Simulation summary

We ran r2SCAN+U on Mo2O3 (space group Immm) and found that its cell volume is 125.1 Å³ and its number of atoms in the cell is 10.
When LaYSc2Au4Al4 (space group C2/m) is calculated with vdW-DF2, the cell volume (Z = 2) is 532.4 Å³.